Within DFT (PBEsol), Li4BaSrO4 in C2/m (remark: doubtful: the cell and its end members may not have kept one structure) is found to have a mixing enthalpy with respect to P-3m1 Li2SrO2 and P-3m1 Li2BaO2 of 10.02 meV atom⁻¹.